Simulation summary

compound, symmetry, functional, result
BiSb3S2Se2Te2, #6, r2SCAN+D3(BJ), unit-cell volume 290.8 Å³; number of formula units Z 1
Sr2ZrTiO6, #225, rigid-ion Morse (force field), unit-cell volume (40 atoms) 525.8 Å³
TiIrCuAl, #216, r²SCAN, unit-cell volume (Z = 4) 222.7 Å³; volume per atom 13.92 Å³
Fr6PoO6, #148, r2SCAN+rVV10, unit-cell volume (hexagonal axes) 997.6 Å³; number of formula units Z 3
Rb4K3NaO4, P-43m, r²SCAN, unit-cell volume 271.1 Å³; number of atoms in the cell 12; volume per atom 22.59 Å³
Y3Zr(PO4)4, #1, r²SCAN, unit-cell volume (Z = 1) 268.8 Å³
Pb2GeSiS8, C2/m, HSE06, unit-cell volume 519.8 Å³; number of formula units Z 2; volume per atom 21.66 Å³
CuMnSeI, #156, r2SCAN+rVV10, unit-cell volume (Z = 1) 101.8 Å³; volume per atom 25.44 Å³
YTa3N6, #11, LDA, unit-cell volume 218.8 Å³; number of formula units Z 2; volume per atom 10.94 Å³
BaSrCuO2Se, #139, MACE-MPA-0 (machine-learned potential), unit-cell volume 467.4 Å³; number of atoms in the cell 24
α-B6O, -, PET-OMat-S (machine-learned potential), unit-cell volume (hexagonal axes) 310.2 Å³; number of atoms in the cell 42
CsRbGe2I6, P4/mmm, PBEsol, unit-cell volume 402.8 Å³; number of formula units Z 1
LaY2RhPd2Si3, #38, r²SCAN, unit-cell volume 344.6 Å³; number of formula units Z 2
Ca2Rh3, Immm, PBEsol, unit-cell volume 198.1 Å³; number of atoms in the cell 10; volume per atom 19.81 Å³
chalcopyrite LiInTe2, -, PBE, unit-cell volume 545.1 Å³; number of formula units Z 4; volume per atom 34.07 Å³
Ga3AlBAs5, Imm2, LDA, unit-cell volume 405.0 Å³; number of atoms in the cell 20; volume per atom 20.25 Å³
In3AsS3, #11, HISS+SOC, unit-cell volume (14 atoms) 318.5 Å³; volume per atom 22.75 Å³
rocksalt NaF, #225, PBEsol+D3(BJ), unit-cell volume (8 atoms) 95.33 Å³
Ru3Ir, P-6m2, PBE, unit-cell volume (4 atoms) 55.77 Å³; volume per atom 13.94 Å³
Cu2Be2GeO5, #72, r²SCAN, unit-cell volume 864.8 Å³; number of atoms in the cell 80
PbTiO2Te, #123, PBEsol, unit-cell volume 90.44 Å³; number of atoms in the cell 5
Pb2LaS3, #164, MS-PBEl, unit-cell volume 169.7 Å³; number of atoms in the cell 6
C54-TiSi2, -, PBE, unit-cell volume 341.8 Å³; number of atoms in the cell 24
TiCo4Cu3, I4/mmm, PBEsol, unit-cell volume 180.0 Å³; number of atoms in the cell 16; volume per atom 11.25 Å³